DFT results

PBEsol run on GaAlBAs3 (space group Imm2) (remark: doubtful: it relaxed to a cell whose proportions differ from the given one's by over 8%) finished: cell volume = 234.3 Å³, number of formula units Z = 2
PBE run on indium aluminum arsenide InAl2As3 (space group P3m1) finished: cell volume (Z = 1) = 153.8 Å³, volume per atom = 25.64 Å³